Calculated properties

Crystal; Space group; Functional; Result
C22H18N2O2S4; P2_1/c; LDA; conventional cell volume (Z = 2) 966.6 Å³
Ga2Fe5Cr; I4/mmm; PBEsol; "unit cell volume (16 atoms) 177.2 Å³; volume per atom 11.08 Å³"
Mo2SSe3; C2/m; rVV10; "unit-cell volume 496.4 Å³; number of atoms in the cell 24"
TaRb3S6; P2_1; rev-vdW-DF2; cell volume (Z = 2) 556.8 Å³
ZrLiSe2; P-3m1; PET-OMAD-S (machine-learned potential); unit cell volume (Z = 1) 77.41 Å³
rock-salt ZrC; Fm-3m; SevenNet-l3i5 (machine-learned potential); unit-cell volume (8 atoms) 105.4 Å³
orthorhombic YFeO3; Pnma; r²SCAN+rVV10; "unit cell volume 222.4 Å³; number of atoms in the cell 20"
Cu6Ni; R-3; PET-OMat-S (machine-learned potential); "unit cell volume (hexagonal axes) 243.7 Å³; number of atoms in the cell 21; volume per atom 11.60 Å³"